{"compound": "Al3Co4Ti2", "space_group": "P-3m1, No. 164", "method": "r2SCAN+rVV10", "total moment μ_tot [μB per formula unit]": 4.00}
{"compound": "FeMo2B2", "space_group": "P4/mbm, No. 127", "method": "DFT-LDA", "total moment μ_tot [μB per formula unit]": 1.62}
{"compound": "VCdO3", "space_group": "Cmcm, No. 63", "method": "DFT (PBEsol)", "remark": "other calculations of this phase find no net moment", "magnetic moment [μB/formula unit]": 0.99}
{"compound": "WCoLaNaO6", "space_group": "P2_1, No. 4", "method": "r2SCAN+U", "net moment per formula unit [μB]": 0.00}
{"compound": "ScYLi4Si4", "space_group": "P4/mmm, No. 123", "method": "DFT (PBE)", "net magnetic moment [μB/formula unit]": 0.00}
{"compound": "Ni4Pd3Co", "space_group": "P4/mmm, No. 123", "method": "DFT (PBEsol)", "remark": "another spin order may be lower", "total spin moment per formula unit [μB]": 5.58}
{"compound": "VSe2", "space_group": "Cmcm, No. 63", "method": "HSE12s", "remark": "another spin order may be lower", "magnetic moment [μB/formula unit]": 1.00}
{"compound": "D022 Pt3V", "space_group": "I4/mmm, No. 139", "method": "DFT-LDA", "M_tot per f.u. [μB]": 0.00}
{"compound": "Fe3Pd2", "space_group": "R-3m, No. 166", "method": "DFT (PBE)", "remark": "another spin order may be lower", "total moment μ_tot [μB per formula unit]": 9.11}
{"compound": "Ir7Er3CaSi7", "space_group": "P4/nmm, No. 129", "method": "DFT (r2SCAN)", "remark": "4f moments left out", "magnetic moment [μB/formula unit]": 0.00}
{"compound": "VK3Br6", "space_group": "R-3c, No. 167", "method": "r2SCAN+U+rVV10", "total magnetic moment per formula unit [μB]": 0.00}
{"compound": "Mn2Ni2Sn3", "space_group": "Pnma", "method": "DFT (r2SCAN)", "total spin moment per formula unit [μB]": 0.00}
{"compound": "RbTlI6", "space_group": "Pmn21", "method": "r2SCAN+rVV10", "net moment per formula unit [μB]": 0.00}
{"compound": "SnFe3Mn3Ge", "space_group": "P-6m2, No. 187", "method": "DFT-LDA", "remark": "another spin order may be lower", "magnetic moment per formula unit [μB]": 10.31}
{"compound": "Sc2SeS2", "space_group": "Immm", "method": "DFT (r2SCAN)", "magnetic moment [μB/formula unit]": 0.00}
{"compound": "argyrodite-type TiAg8S6", "method": "r2SCAN+rVV10", "net magnetic moment [μB/formula unit]": 0.00}